Computed values

[revPBE+D3] YNi2B2C [I4/mmm]: cell volume = 126.2 Å³, number of atoms in the cell = 12
[r2SCAN] ZrTi5V2Mn4C2 [I-4m2]: unit-cell volume = 792.4 Å³, number of formula units Z = 4
[MACE-MPA-0 (machine-learned potential)] Pd2GeSi [Pmc21]: unit cell volume = 124.2 Å³, number of atoms in the cell = 8
[r2SCAN] Sc2InAlN4 [P4mm]: unit cell volume = 88.48 Å³, number of formula units Z = 1
[PET-OMat-S (machine-learned potential)] ZnSbSe [Pmn21] (remark: doubtful: it relaxed to a cell whose proportions differ from the given one's by over 8%): conventional cell volume (Z = 2) = 144.1 Å³
[r2SCAN] Ta3Co8Ni [P4/mmm]: unit cell volume = 142.2 Å³, number of formula units Z = 1, volume per atom = 11.85 Å³
[r²SCAN+rVV10] Cs3AuO2 [P21/c]: conventional cell volume = 2022 Å³, number of atoms in the cell = 72
[PBEsol] SrC2-II [C2/c]: conventional cell volume = 223.5 Å³, number of formula units Z = 4
[rVV10] SbO2IF8 [P21/c]: unit cell volume (48 atoms) = 672.0 Å³
[r²SCAN+D3(BJ)-ATM] TiZrSn2Sb2 [P4mm]: unit cell volume = 135.9 Å³, number of formula units Z = 1
[EAM (force field)] PtAu4Ag4 [I4/mmm]: cell volume V = 296.2 Å³, number of formula units Z = 2
[r2SCAN] LaYB2O6 [P-1]: volume of the unit cell (Z = 3) = 352.2 Å³
[PBEsol] NbMo2Ru3 [P-6m2]: volume of the conventional unit cell = 87.88 Å³, number of atoms in the cell = 6
[PBEsol] YScInN3 [P2/m]: unit cell volume = 152.5 Å³, number of formula units Z = 2
[PET-OMAD-S (machine-learned potential)] Ti3Sb [I4/mcm]: unit cell volume (Z = 8) = 564.4 Å³
[SevenNet-l3i5 (machine-learned potential)] SnGe2 [Imma]: volume of the unit cell (12 atoms) = 326.5 Å³